DFT results

We ran GFN1-xTB (tight binding) on SiGe5 (Imm2) and found that its cell volume V (12 atoms) is 287.2 Å³.
When MgGa2GeO6 (R3) is calculated with r2SCAN meta-GGA, the cell volume V (hexagonal axes) is 288.3 Å³ and the number of formula units Z is 3.
When TaNbCuAl3 (R3m) is calculated with r2SCAN meta-GGA, the cell volume V (hexagonal axes) is 269.3 Å³ and the number of formula units Z is 3.
When YNi2Si2 (I4/mmm) is calculated with DFT-LDA, the cell volume V is 142.5 Å³ and the number of formula units Z is 2.
We ran DFT (PBEsol) on BiOI (Pnma) and found that its cell volume V is 299.4 Å³ and its number of formula units Z is 4.
We ran SevenNet-0+D3(BJ) (machine-learned potential) on YInSi2O7 (C2) and found that its cell volume V is 278.1 Å³, its number of formula units Z is 2 and its volume per atom is 12.64 Å³.
We ran HSE06 hybrid DFT on BeZn4Se2Te3 (Cm) and found that its cell volume V is 503.6 Å³ and its number of formula units Z is 2.
When Zr4RuRh (P4/mmm) is calculated with r²SCAN+rVV10, the cell volume V (Z = 1) is 113.7 Å³.